First-principles data

Crystal  Symmetry  Functional  Calculated band-gap energy [eV]
RuPtNiAl3  P4mm, No. 99  HSE03  0.00
Tl3GeTe3  P-1, No. 2  HSE06 hybrid DFT  1.19
Ag2FeGeS4  I-42m, No. 121  HSE06 hybrid DFT  2.17
Rb2PaI4Cl2  C2/m, No. 12  HSE06 hybrid DFT  3.22
Hf2TeSe3  P-3m1, No. 164  HSE06 hybrid DFT  0.53
Rb2CeO3  C2/m  HSE06 hybrid DFT  4.15
Cs2SrCaSb2  P-4m2, No. 115  HSE06 hybrid DFT  2.18
Mg2Cd3Se5  R3m, No. 160  HSE06 hybrid DFT  2.07